First-principles data

r2SCAN gives A15 Ti3Au a direction-averaged coefficient of linear thermal expansion (CLTE) at 300 K of 10.2 ppm/K, a linear thermal expansivity α averaged over the range 300–1000 K of 10.8 ppm/K, a direction-averaged linear thermal expansivity at 300 K from a full quasi-harmonic calculation of 10.7 ppm/K, an electronic component αe of the coefficient of thermal expansion of 0.1 ppm/K, an average Gruneisen parameter at 300 K of 1.80 and a thermal pressure slope αV·KT at 300 K of 4.3 MPa/K.

r2SCAN gives In1 Rh1 Sb1 (F-43m) a DOS(EF) of 0.41 per eV per atom.

mBEEF gives Ag2 B1 Ga1 Se4 (I-4) a mh* (harmonic average over directions) of 0.780 m₀.

r2SCAN predicts that Fe5Rh6Zn (Immm) has an occupation n_3d per Fe atom of 6.4, a mean energy of the filled iron 3d states measured from the Fermi level of -4.10 eV, an occupation n_4d per Rh atom of 8.4, a mean energy of the filled rhodium 4d states measured from the Fermi level of -3.18 eV, an occupation n_3d per Zn atom of 10 and a mean energy of the filled zinc 3d states measured from the Fermi level of -7.34 eV.

MACE-MPA-0 (machine-learned potential) predicts that a neutral Au-on-Sn antisite in U3Au3Sn4 (I-43d) (40-atom cell, from the pure elements) (remark: not the ground state) has a defect formation enthalpy ΔHf of 0.4 eV.

r²SCAN + spin-orbit coupling gives conduction electrons in In4 S4 Si1 (Cc) (remark: The undoped crystal's own electrons and holes change the coefficient by 10 μV/K or more up to 10¹⁸ per cm³ at 900 K, and the second set's often at heavier doping and lower temperature too. Those values hang on the gap, and on giving electrons and holes the same relaxation time. r2SCAN usually makes a gap too narrow. HSE06 gives these bands a gap of 1.18 eV) a Seebeck coefficient at 300 K and a carrier concentration of 1e+18 cm⁻³ of -559 μV/K, a Seebeck coefficient at 300 K and a carrier concentration of 1e+19 cm⁻³ of -363 μV/K, a Seebeck coefficient at 300 K and a carrier concentration of 1e+20 cm⁻³ of -184 μV/K and a Seebeck coefficient at 300 K and a carrier concentration of 1e+21 cm⁻³ of -49 μV/K.

r²SCAN + spin-orbit coupling gives p-type transport in hexagonal YSF a peak thermoelectric power factor per relaxation time at 300 K of 8.8 ×10¹⁰ W/(m K² s), a peak thermoelectric power factor per relaxation time at 600 K of 21 ×10¹⁰ W/(m K² s) and a peak thermoelectric power factor per relaxation time at 900 K of 32 ×10¹⁰ W/(m K² s).

r2SCAN gives BaFe2OS2 (Pmmn) a distance to the convex hull of 16 meV atom⁻¹, an atomization energy per atom of 4.85 eV atom⁻¹ and a mass density of 4.48 g/cc.

HSE06 predicts that Ca2ScPuO6 (P21/c) has a calculated minimum direct energy gap of 3.12 eV.

r²SCAN with HSE06 band edges gives nitrogen replacing oxygen (NO) in Ga5 O12 Sc3 (Ia-3d) (remark: further charges may be stable) a zero-phonon line for electron capture in charge state 0 of 3.30 eV, a relaxation energy for electron capture in charge state 0 of 1.43 eV, an average phonon energy for electron capture in charge state 0 of 49 meV, a lower bound on the Huang–Rhys factor S for electron capture in charge state 0 of 29.3, a configuration-coordinate crossing-point barrier for electron capture by the 0 charge state of 0.61 eV and a PL band maximum ħω_max for radiative capture of a CBM electron in charge state 0 of 1.87 eV.

r²SCAN+rVV10 predicts that Cl6 H8 P2 Pu1 (Fm-3m) has a mean Bader charge on plutonium atoms of 2.18 e, a mean Bader charge on phosphorus atoms of 2.62 e, a mean Bader charge on hydrogen atoms of -0.45 e and a mean Bader charge on chlorine atoms of -0.64 e.

r2SCAN gives the (010) surface of TeSe (P212121) (16.4 Å film) a work function Φ of 5.0 eV.

r²SCAN+D4 gives the (10-12) surface plane of Cd1 Sb4 Te7 (P-3m1) an E_surf of 0.4 J/m2.

HSE06+D3 predicts that C2H4N2Se2 (P2_1/c) (at 1 GPa) has an effective mass of electrons of 1.29 m₀.

r²SCAN+rVV10 predicts that the Os(0001)/InSe monolayer junction (remark: the sheet didn't stay whole) has a work of separation without relaxation of 2.46 J/m2, an interlayer spacing at the contact of 2.30 angstrom, a WF of the contact of 5.52 eV and a vacuum level shift on adding the 2D layer of -0.249 eV.

r²SCAN+rVV10 predicts that P4mm BaTiO3(110) with a P2_13 ZrOS(110) overlayer has a separation work of 1.57 J/m2, a closest atomic contact across the interface of 2.08 angstrom and a dipole potential step across the interface of 1.99 eV.